compound & space group & system & functional & remark & result \\
\hline
Ibam SiSe2(100) on P42/mnm SnO2(101) & - & - & r2SCAN+rVV10 with HSE06 band edges & - & valence band offset (SiSe$_{2}$ relative to SnO$_{2}$) 1.40 eV; conduction band offset (SiSe$_{2}$ relative to SnO$_{2}$) 1.20 eV \\
CrNdS$_{3}$ & Pnma, #62 & - & r²SCAN & 4f moments left out & highest magnetic moment on any atom 2.71 Bohr magnetons; net magnetization 0.00 T; min(E$_{non}$-FM) − E$_{FM}$ -17 meV per magnetic atom \\
ReRb$_{2}$CsO$_{4}$ & I$\bar{4}$, #82 & -3.6% [110] uniaxial strain & HSE06 & - & computed bandgap energy 3.29 eV \\
C$_{16}$H$_{18}$NO$_{3}$P & P$\bar{1}$, #2 & - & r2SCAN+rVV10 & - & E above hull 158 meV/atom; crystal binding energy relative to isolated atoms 4.94 eV atom⁻¹; D$_{calc}$ 1.43 g/cm³ \\
face-centered cubic Pt(111)/tetragonal In$_{2}$S$_{3}$(001), lattice match 2 & - & - & r2SCAN+rVV10 & this method failed a lab check: work of separation & W$_{sep}$ 1.43 J m⁻² \\
Nb$_{2}$HfTe$_{6}$ & P$\bar{3}$1m, #162 & - & vdW-DF-cx & - & heat of formation -0.56 eV atom⁻¹ \\
PtRhRuTa & Pmmm, #47 & - & r²SCAN & - & R at λ = 450 nm 62 %; R at λ = 550 nm 63 %; R at λ = 633 nm 61 %; R at λ = 650 nm 60 % \\
indium disilicate (In$_{2}$Si$_{2}$O$_{7}$) & C2/m, #12 & interstitial Si & r2SCAN with HSE06 band edges & further charges may be stable & ZPL of the conduction-band-to-defect transition (initial charge state +3) 2.42 eV; Franck-Condon shift d$_{FC}$ for capture of an electron by a center of charge +3 1.57 eV; average phonon energy for electron capture in charge state +3 18 meV; lower limit of the Huang-Rhys parameter for electron capture at q = +3 89.8; classical electron capture barrier ΔE$_{b}$ (initial charge +3) 0.12 eV; emission peak energy for radiative electron capture in charge state +3 0.85 eV \\
HfSn/O-terminated diamond(100) interface & - & - & r²SCAN & - & specific interfacial energy -4.12 J m⁻² \\
Sr$_{2}$RaAs$_{2}$ & P$\bar{3}$m1, #164 & - & r2SCAN+rVV10 shifted to the HSE06 gap & - & computed absorption onset energy minus bandgap 0.09 eV; lowest photon energy with direct absorption coefficient α$_{dir}$ ≥ 10 μm⁻¹ 2.49 eV; direct-transition absorption coefficient α(589 nm) 2.2 per μm; ideal solar cell efficiency for a 0.5 μm thick absorber with direct absorption only 20.1 % \\
PtGa$_{2}$/GaAs(100) interface & - & - & r2SCAN with HSE06 band edges & this method failed a lab check: a barrier's change between two contacts on one III–V crystal; this method failed a lab check: a barrier's change between two nitrides or other such compounds on Si or Ge & n-type barrier height 0.824 eV; p-type barrier height 0.402 eV \\
Sn$_{2}$BaS$_{5}$ & Pccn, #56 & - & r²SCAN & - & net magnetic moment μ 0.00 μB per atom \\